Calculated properties

When orthorhombic TiNb5Rh4Cu4Al2 (Fmm2) is calculated with PBEsol, the conventional cell volume is 940.0 Å³ and the number of formula units Z is 4.
When trigonal ZrPt2S3Se3 (P3m1) is calculated with HSE06+D3(BJ), the cell volume is 174.8 Å³ and the number of atoms in the cell is 9.
We ran PBE on hexagonal ErCrSi3 (P63/mmc) and found that its unit cell volume (Z = 2) is 162.6 Å³.
We ran r2SCAN+rVV10 on monoclinic K2CePuS4 (P2/m) and found that its volume of the unit cell is 219.2 Å³, its number of atoms in the cell is 8 and its volume per atom is 27.40 Å³.
We ran r2SCAN+rVV10 on NbWRuNi (P-1) and found that its unit-cell volume is 56.90 Å³, its number of formula units Z is 1 and its volume per atom is 14.22 Å³.
When cubic NbAu7 (Im-3m) is calculated with MACE-MPA-0 (machine-learned potential), the unit-cell volume (16 atoms) is 293.6 Å³.
We ran r2SCAN+rVV10 on tetragonal SrAgPd2Ga (I-4m2) and found that its volume of the unit cell (Z = 2) is 207.6 Å³.
We ran r2SCAN on rhombohedral Sr3Lu4O9 (R3) and found that its volume of the unit cell (hexagonal axes, 48 atoms) is 735.8 Å³.
We ran PET-MAD-S 1.6 (machine-learned potential) on orthorhombic ordered Zr0.5Ti0.5Ge (Amm2) and found that its cell volume V (8 atoms) is 140.1 Å³.
We ran HISS on monoclinic MnCdCl2 (C2/m) and found that its cell volume V is 241.1 Å³ and its number of atoms in the cell is 8.
We ran r2SCAN+U on monoclinic Li2FeO3 (C2/m) and found that its conventional cell volume (24 atoms) is 205.9 Å³.
When AgPO3 (Fd-3m) is calculated with r2SCAN, the unit cell volume is 773.7 Å³ and the number of formula units Z is 16.
We ran PET-OMat-S (machine-learned potential) on tetragonal Au2Cu (I4/mmm) and found that its conventional cell volume is 95.48 Å³ and its number of atoms in the cell is 6.
We ran r2SCANh on Al4NP2As (Pm) and found that its unit cell volume is 143.2 Å³, its number of formula units Z is 1 and its volume per atom is 17.90 Å³.
When monoclinic Mo4SSe3Te4 (Cm) is calculated with r2SCAN+rVV10, the volume of the unit cell is 551.5 Å³ and the number of formula units Z is 2.
We ran HSE06 on hexagonal molybdenum diboride (P63/mmc) and found that its cell volume (Z = 4) is 107.9 Å³.
When monoclinic ordered Ge0.25Si0.75O2 (C2) is calculated with LDA, the volume of the unit cell is 328.9 Å³ and the number of atoms in the cell is 24.
We ran r2SCAN on Nd3S4 (I-43d) and found that its unit-cell volume (Z = 4) is 634.2 Å³.
When orthorhombic ZnMnGeO4 (Pnma) is calculated with r2SCAN+U+rVV10, the unit cell volume is 325.4 Å³, the number of formula units Z is 4 and the volume per atom is 11.62 Å³.
When beta-tin(II) fluoride is calculated with vdW-DF-cx, the unit cell volume (Z = 4) is 207.6 Å³.
We ran PBE on tetragonal Sc3InN4 (I4/mmm) and found that its unit cell volume is 190.4 Å³ and its number of formula units Z is 2.
When monoclinic Nd4SmTbTa2N8 (C2) is calculated with r2SCAN, the volume of the conventional unit cell (32 atoms) is 463.7 Å³.
When tetragonal CaMg4Pd2 (P42/mnm) is calculated with r2SCAN, the volume of the conventional unit cell (Z = 2) is 294.2 Å³.
We ran r2SCAN on rhombohedral Ta5Au4C3 (R-3m) and found that its volume of the unit cell (hexagonal axes) is 528.1 Å³, its number of formula units Z is 3 and its volume per atom is 14.67 Å³.
When Ag2CdSnTe4 (I-42m) is calculated with r2SCAN, the volume of the unit cell (Z = 2) is 543.4 Å³.
When tetragonal Hf2ZrAl (P4/mmm) is calculated with PBEsol, the cell volume V is 79.48 Å³, the number of formula units Z is 1 and the volume per atom is 19.87 Å³.
When In3GaP2Sb2 (R3m) is calculated with r2SCAN+D3(BJ)-ATM, the conventional cell volume (hexagonal axes) is 681.2 Å³, the number of formula units Z is 3 and the volume per atom is 28.38 Å³.
We ran r2SCANh on tetragonal YCuOSe (P4/nmm) and found that its volume of the conventional unit cell is 131.0 Å³ and its number of atoms in the cell is 8.
We ran rigid-ion Morse (force field) on MnZnSn2O6 (R3) and found that its conventional cell volume (hexagonal axes, Z = 3) is 350.2 Å³.
When zinc-blende GaP (F-43m) is calculated with PBE+D3(BJ), the volume of the unit cell is 164.3 Å³ and the number of formula units Z is 4.
We ran AM05 on Nb2C (P-3m1) and found that its cell volume V (Z = 1) is 41.39 Å³ and its volume per atom is 13.80 Å³.
We ran r2SCAN on CoSbS (Pca21) and found that its cell volume V is 199.3 Å³ and its number of atoms in the cell is 12.